Calculated properties

compound, space group, theory, bulk modulus [GPa]
La2Rh2Ir3B4, Fmmm, r2SCAN, 208